Simulation summary

| crystal | symmetry | case | method | result | lab value |
|---|---|---|---|---|---|
| PbSn2GeTe4 | No. 160 | temperature: 300 | Boltzmann equation in PET-MAD, on a structure that the potential relaxed and DFT didn't | mean width of the phonons, as a share of their frequency, at 300 K by the Boltzmann equation in a learned potential 8.73 % | - |
| CsCl-type ammonium chloride | No. 215 | - | revTPSS | bulk modulus 23 GPa | NH4Cl (solid, Pm-3m): bulk modulus 17 GPa (single crystal, 250 K, single-crystal elastic constants) |
| Sr2Mg15Al2 | No. 166 | - | r2SCAN | mean Bader charge (Sr) 1.28 e; mean Bader charge (Mg) 0.84 e; mean Bader charge (Al) -1.66 e | - |
| TaNbNi2Si2 | Pmn21 | - | SevenNet-l3i5 (machine-learned potential) | shear modulus (Hill average) 78.98 GPa; Young's modulus (Hill average) 210.3 GPa; highest zone-centre vibration of the computed cell 392.1 cm⁻¹; energy of mixing from NbNiSi and TaNiSi in the Pnma structure -2.049 meV/atom; Poisson's ratio (Hill average) 0.332; longitudinal speed of sound in a polycrystal 5.866 km/s | - |
| Ta4CoBe | No. 97 | (110) surface | the study of adsorption in HSE06 (starting from r2SCAN's structures) | adsorption energy of O by HSE06 -2.141 eV | - |
| MgVO3 | No. 2 | - | r2SCAN+U | energy above hull 22 meV/atom; density 4.09 g/cm³ | - |
| K2SnSb2Se6 | No. 147 | - | r2SCAN+rVV10 | electron effective mass 0.51 electron masses | - |
| TiCl4·5H2O | No. 15 | - | r2SCAN+rVV10 | nearest neighbours (O–H) 0.97 Å; nearest neighbours (Ti–O) 2.02 Å; nearest neighbours (H–Cl) 2.23 Å; nearest neighbours (Ti–Cl) 2.29 Å | - |
| BaAgSb | No. 194 | neutral vacancy on the antimony sublattice, μ_Sb at the Sb-rich limit | r2SCAN+rVV10 | unrelaxed formation energy 3.88 eV | - |
| BaPdZnGa | R3m | - | r2SCAN | formation energy -0.54 eV per atom | - |
| tin selenide (100) (Pnma) on zirconia (111) (Fm-3m) | - | - | r2SCAN+rVV10 with HSE06 band edges | valence offset (film less substrate) 2.95 eV; conduction offset (film less substrate) -1.06 eV | - |
| silver aluminum telluride (AgAlTe2) | No. 31 | biaxial ε∥ = +1.6%, (100) plane | r2SCAN | lowest optical phonon at the zone centre (negative if imaginary) 23.25 cm⁻¹ | - |